Calculated properties

tetragonal Nb₂WRh (P4/mmm, #123)
functional: DFT-r2SCAN
volume of the unit cell (4 atoms): 65.64 Å³

MgZrInC (P-6m2)
functional: DFT-PBEsol
unit cell volume: 144.2 Å³
number of formula units Z: 2
volume per atom: 18.03 Å³

rhombohedral Sc₄Ag₂LiAl (R-3m, #166)
functional: PET-OMat-S (machine-learned potential)
volume of the conventional unit cell (hexagonal axes, Z = 3): 487.2 Å³

Ge2SeS (R3m)
functional: rev-vdW-DF2
unit cell volume (hexagonal axes, 12 atoms): 261.8 Å³
volume per atom: 21.82 Å³

tetragonal CoRh₆Pd (P4/mmm, #123)
functional: PET-OMat-S (machine-learned potential)
unit cell volume (8 atoms): 110.9 Å³

tetragonal ZnTe (I4/m, #87)
functional: Stillinger-Weber (force field)
unit cell volume (16 atoms): 603.2 Å³

monoclinic GePo₂O₆ (P2₁/c, #14)
functional: DFT-r2SCAN
unit cell volume (18 atoms): 260.3 Å³

tetragonal ordered Ga₀.₂Al₀.₈N (I-4, #82)
functional: PET-MAD-S 1.6+D3(BJ) (machine-learned potential)
unit cell volume (20 atoms): 210.5 Å³

hexagonal NaZnAs (P6₃/mmc, #194)
functional: SevenNet-l3i5 (machine-learned potential)
unit cell volume: 134.7 Å³
number of formula units Z: 2

Pt2GeSi (Cm)
functional: PET-OMat-S (machine-learned potential)
cell volume V: 514.8 Å³
number of formula units Z: 8

monoclinic Mg₄InGaBi₂N₈ (Pm, #6)
functional: DFT-r2SCAN
unit cell volume: 225.0 Å³
number of formula units Z: 1

triclinic BiSnCl₅ (P-1, #2)
functional: r2SCAN+rVV10
cell volume: 360.9 Å³
number of atoms in the cell: 14